## At2 H1 Y1 in P63/mmc
r2SCAN + spin-orbit coupling results
spin splitting of the valence band: 0.00 meV
valence-band spin-splitting coefficient α: 0.00 eV Å
SOC-induced conduction-band spin splitting: 0.00 meV
coefficient α of the linear-in-k spin splitting in the conduction band: 0.00 eV Å

## Ga1 Ni9 Si2 in P4/mmm
r²SCAN results
Ni 3d projected DOS at the Fermi level (states/eV per Ni atom): 0.77
Ga 4s projected DOS at the Fermi level (states/eV per Ga atom): 0.038
Ga 4p projected DOS at the Fermi level (states/eV per Ga atom): 0.049
Si 3p projected DOS at the Fermi level (states/eV per Si atom): 0.063